compound; space group; method; result
MnVTe₄; P2/m; r²SCAN+rVV10; "Mn spin moment magnitude (with SOC) 3.56 μB; V spin moment magnitude (with SOC) 1.80 μB; Te spin moment magnitude (with SOC) 0.16 μB; net spin moment with SOC 4.68 μB per formula unit"
Th9PuO20; P-1; r²SCAN+U; "Pu spin moment magnitude (with SOC) 3.51 μB; net spin moment with SOC 3.85 μB per formula unit"
Rb₃PuSb₂Te₆; C2/m; r²SCAN+rVV10; Pu spin moment magnitude (with SOC) 4.80 μB
RbCdPuTe₃; Cmcm; r²SCAN+rVV10; "Pu spin moment magnitude (with SOC) 4.82 μB; net spin moment with SOC 4.87 μB per formula unit"
RbCu₂SnF₈; P1̄; DFT (r2SCAN); "Cu spin moment magnitude (with SOC) 0.42 μB; net spin moment with SOC 0.99 μB per formula unit"
Li2HgAlF8; Cmmm; DFT (r2SCAN); Hg spin moment magnitude (with SOC) 0.27 μB
Zr6VSb2; P-62m; DFT (r2SCAN); V spin moment magnitude (with SOC) 1.33 μB
Na₃BiPu₂Se₆; C2/m; r²SCAN+rVV10; Pu spin moment magnitude (with SOC) 4.65 μB
Cr2Pt8P; P4/mmm; DFT (r2SCAN); "Cr spin moment magnitude (with SOC) 3.17 μB; net spin moment with SOC 6.31 μB per formula unit"
Li₄RhIrO₆; C2; DFT (r2SCAN); "Rh spin moment magnitude (with SOC) 0.25 μB; Ir spin moment magnitude (with SOC) 0.63 μB"
CrTiTaO6; P42nm; r²SCAN+U; Cr spin moment magnitude (with SOC) 2.42 μB
CuNiPt₂O₆; Cmmm; r²SCAN+U; Cu spin moment magnitude (with SOC) 0.66 μB